DFT results

Task: estimate the DFT (LDA) result for Al6Se7 (P21/m).
Answer: unit-cell volume 527.5 Å³, number of formula units Z 2 and volume per atom 20.29 Å³